Simulation summary

r2SCAN meta-GGA gives Ir6Zn5Ge in Cmmm, no. 65 a Fermi-level density of states of 0.30 per eV per atom.